DFT results

In experiments on NaBH4 (Fm-3m), the formation enthalpy is -0.33138 eV/atom (single crystal, 298.15 K, solution calorimetry). When sodium tetrahydridoborate in No. 137 is calculated with vdW-DF2, the formation energy is -0.43 eV atom⁻¹.
We ran r²SCAN+SOC on SC16 gallium monoarsenide (remark: The undoped crystal's own electrons and holes change the coefficient by 10 μV/K or more up to 10¹⁹ per cm³ at 300 K, up to 10¹⁹ at 600 K and up to 10²⁰ at 900 K, and the second set's often at heavier doping and lower temperature too. Those values, of which some even have their sign reversed, hang on the gap, and on giving electrons and holes the same relaxation time. r2SCAN can close a real gap) and found that its S (undoped, 300 K) is -73 μV/K, its S (undoped, 600 K) is -73 μV/K and its S (undoped, 900 K) is -99 μV/K.